Simulation summary

Li<sub>2</sub>CaHfF<sub>8</sub> [No. 82] was studied in r2SCAN meta-GGA, where its highest electromechanical coupling k² in the thickness-shear mode equals 0.6 %, its thin-film piezo coefficient e31f (max.) equals 0.18 C/m² and its highest piezoelectric harvester figure of merit equals 0.51 GPa.

Within r2SCAN+U and HSE06, Mg2MnMoO6 [P1] is found to have a highest electromechanical coupling k² in the thickness-shear mode of 2.4 %, a thin-film piezo coefficient e31f (max.) of 0.71 C/m² and a highest piezoelectric harvester figure of merit of 3.2 GPa.

Within r2SCAN meta-GGA, Zn<sub>2</sub>GaO<sub>2</sub>N [No. 36] is found to have a highest electromechanical coupling k² in the thickness-shear mode of 6.4 %, a thin-film piezo coefficient e31f (max.) of 0.99 C/m² and a highest piezoelectric harvester figure of merit of 10.1 GPa.

Within r2SCAN meta-GGA, half-Heusler LiZnAs [F-43m] is found to have a highest electromechanical coupling k² in the thickness-shear mode of 6.0 %, a thin-film piezo coefficient e31f (max.) of 0.68 C/m² and a highest piezoelectric harvester figure of merit of 3.3 GPa.

Within r2SCAN meta-GGA, Cu<sub>2</sub>ZnSiTe<sub>2</sub>S<sub>2</sub> [No. 5] is found to have a highest electromechanical coupling k² in the thickness-shear mode of 0.1 %, a thin-film piezo coefficient e31f (max.) of 0.07 C/m² and a highest piezoelectric harvester figure of merit of 0.1 GPa.

SiP<sub>2</sub>S<sub>6</sub> [No. 146] was studied in r2SCAN+rVV10 and r2SCAN, where its highest electromechanical coupling k² in the thickness-shear mode equals 1.3 %, its thin-film piezo coefficient e31f (max.) equals 0.32 C/m² and its highest piezoelectric harvester figure of merit equals 0.92 GPa.